Computed values

Crystal; Space group; Method; Remark; Result
Ba2MgSn6; P-3m1; DFT (r2SCAN); -; magnetic moment 0.00 μB/formula unit
Bi₂LaPd; P4/nmm; r2SCAN+rVV10; -; magnetic moment 0.00 μB per formula unit
EuNb₂V₂; I4/mmm; DFT (r2SCAN); -; net moment per formula unit 0.00 μB
Ag₃₀Cu₄I₃₂Te₃; P2; r2SCAN+rVV10; the magnetic order is undecided; total spin moment 0.16 μB per formula unit
L21 InMnNi₂; -; RPBE; -; total magnetic moment 4.27 μB/formula unit
Fe2IrRh6; C2/m; DFT (PBEsol); other calculations of this phase find no net moment; total spin moment 5.27 μB/formula unit
Mo₂S₁₀Sn₂Zr; P3̄m1; rVV10; -; total magnetic moment per formula unit 0.26 μB
Na2AgPb; F-43m; DFT (PBEsol); -; magnetic moment per formula unit 0.00 μB